compound  space group  case  functional  result
SnNi$_{4}$Y  No. 65  in the unit cell of YNi$_{4}$Ge  r2SCAN  min. optical phonon freq. at Γ (imag. as negative) 86.78 cm^-1
La$_{7}$TlCl$_{12}$  No. 148  -  r2SCAN+rVV10  ΔE$_{hull}$ 90 meV per atom; cohesive energy per atom 4.67 eV per atom; density 4.30 g/cm3; heat of formation with spin-orbit effects included -2.295 eV per atom
CrZrVO6  P4_2nm  -  r2SCAN+U  VB effective density of states at room temperature 2e+20 cm⁻³; energy separation to the next valence band of the same spin 0.00 eV; magnitude of the VBM offset between spin channels 0.53 eV
Ir$_{7}$La$_{2}$  No. 194  -  r2SCAN  average volume per atom 18.3 Å³ per atom